AlN₄Zr₆ in Cmcm / r2SCAN+rVV10 / net moment per formula unit 0.00 μB
C14 MgCo2 in P63/mmc / r2SCAN / net moment per formula unit 3.2 μB
AuBe5-type Ni₅U / r2SCAN / net moment per formula unit 0.11 μB
LiLaVAs2 in Pmmm / LDA (remark: another spin order may be lower) / net moment per formula unit 1.72 μB